Calculated properties

Mo2 Nb1 Si2 (P4/mbm, no. 127) / LDA / unit cell volume (10 atoms) 144.0 Å³
FeScSb2O6 (P1) / r2SCAN+U+rVV10 / unit cell volume (30 atoms) 427.5 Å³
ordered SnBi2Te0.5Se0.5 (R3m, no. 160) / rev-vdW-DF2 / unit cell volume (hexagonal axes) 798.0 Å³ / number of atoms in the cell 24
Al2 Ga1 In1 N4 (P3m1, no. 156) / r²SCAN / unit cell volume 95.04 Å³ / number of formula units Z 1
MgCd2Co3O6 (Cm) / PBE / unit cell volume 320.8 Å³ / number of formula units Z 2 / volume per atom 13.37 Å³
calcium fluoride phosphate (Ca5(PO4)3F) (P63/m, no. 176) / PBEsol, at 300 K with vibrations, on the crystal relaxed again in that / unit cell volume (Z = 2) 525.4 Å³
Ag1 Au1 La2 (Fm-3m, no. 225) / PBE / unit cell volume 440.6 Å³ / number of atoms in the cell 16
K1 Li1 O7 S2 (C2, no. 5) / r²SCAN / unit cell volume 321.2 Å³ / number of formula units Z 2
tin carbide (SnC) (P63mc, no. 186) / LDA / unit cell volume 124.7 Å³ / number of atoms in the cell 8 / volume per atom 15.59 Å³
La3 O8 Y1 (Cm, no. 8) / PBEsol / unit cell volume (Z = 2) 345.7 Å³
As2 K2 Na1 Tl1 (Ibam, no. 72) / PBE / unit cell volume (24 atoms) 748.3 Å³
H4 Pd1 (I4/mmm, no. 139) / r²SCAN / unit cell volume 68.20 Å³ / number of formula units Z 2
As3 Cs2 (Fmmm, no. 69) / r²SCAN / unit cell volume (40 atoms) 1621 Å³
hexagonal barium zirconium selenide / PBE / unit cell volume (10 atoms) 289.9 Å³ / volume per atom 28.99 Å³
Se3 Te1 V2 (P-3m1, no. 164) / rVV10 / unit cell volume 266.9 Å³ / number of formula units Z 2
Cs2 Sb1 Ta1 Te2 (Cmcm, no. 63) / PBE / unit cell volume 1277 Å³ / number of formula units Z 4
Cu4 Mg1 Sc1 (F-43m, no. 216) / PET-OMat-S (machine-learned potential) / unit cell volume (24 atoms) 350.6 Å³
UO2 (Fm-3m) / r²SCAN / unit cell volume (Z = 4) 163.6 Å³
Ti2Mo2C3 (R-3m) / PET-OMat-S (machine-learned potential) / unit cell volume (hexagonal axes) 241.5 Å³ / number of formula units Z 3
Al8 As1 N2 P4 Sb1 (Amm2, no. 38) / PET-OMAD-S (machine-learned potential) / unit cell volume (Z = 2) 586.4 Å³
Nb1 O4 Sb1 (Pnna, no. 52) / MACE-MPA-0 (machine-learned potential) / unit cell volume (24 atoms) 350.5 Å³ / volume per atom 14.60 Å³
sodium tetrathiotantalate (Na3TaS4) (I-42m, no. 121) / r²SCAN / unit cell volume (16 atoms) 449.6 Å³
Cd2 Cl2 Cu1 O2 (I4/mmm, no. 139) / rev-vdW-DF2 / unit cell volume (14 atoms) 213.9 Å³
Au1 I1 Te1 (P21/c, no. 14) / SevenNet-0+D3(BJ) (machine-learned potential) (remark: doubtful: it relaxed to a cell whose proportions differ from the given one's by over 8%) / unit cell volume 362.3 Å³ / number of atoms in the cell 12